Simulation summary

According to r²SCAN, trigonal Rb3EuV2O8 in P-3m1 has a mean electron mass of 19.00 electron masses.

According to r²SCAN, cubic NiSbS in P213 has a nearest neighbours (Ni–S) of 2.38 Å and a nearest neighbours (Sb–S) of 2.53 Å.

At the r²SCAN level, FeRhIr2 in C2/m shows an energy of formation of -0.1 eV per atom.

At the r²SCAN level, ZnIn12Bi3 in P4/mmm shows a calculated band gap with spin-orbit coupling of 0.00 eV.